Computed values

## cubic ZrO2(110) grown on orthorhombic MgTi2O5(001)
r2SCAN+rVV10 results
work of separation (WoS): 2.35 J/m^2
shortest interatomic distance across the interface: 2.00 Å
interfacial dipole shift: 0.42 eV

## sinoite-type Si2N2O(110)–Mo(110) interface
r2SCAN+rVV10 results
remark: this method failed its lab check
interfacial cleavage energy: 2.44 J/m^2
work of adhesion Wad (at most 2γ_metal): 2.44 J/m^2
equilibrium wetting angle θeq: 106 deg

## rhombohedral Bi2Te3(0001) grown on chalcopyrite CuBS2(101)
r2SCAN+rVV10 results
work of separation (WoS): 0.452 J/m^2
shortest interatomic distance across the interface: 2.56 Å
interfacial dipole shift: -0.196 eV

## cubic TiN(100) grown on β-Mg2V2O7(001)
r2SCAN+rVV10 results
remark: this method failed a lab check: work of separation
work of separation (WoS): 1.51 J/m^2

## Fm-3m ScS(100) on P-1 HfZrO4(001) [baddeleyite (001)]
r2SCAN+rVV10 results
remark: this method failed a lab check: work of separation
work of separation (WoS): 1.86 J/m^2

## I4/mmm SnF4(001) on Pm-3m BaZrO3(100)
r2SCAN+rVV10 results
work of separation (WoS): 0.640 J/m^2
shortest interatomic distance across the interface: 2.31 Å
interfacial dipole shift: 1.71 eV

## cubic PbSe(100) grown on cubic Ge(100)
r2SCAN+rVV10 results
work of separation (WoS): 0.742 J/m^2
shortest interatomic distance across the interface: 2.45 Å
interfacial dipole shift: -0.265 eV

## tetragonal Sn(100) grown on orthorhombic HfSi(110), fit 3
r2SCAN+rVV10 results
work of separation (WoS): 1.72 J/m^2
shortest interatomic distance across the interface: 2.72 Å
contact potential difference (CPD): -0.0251 eV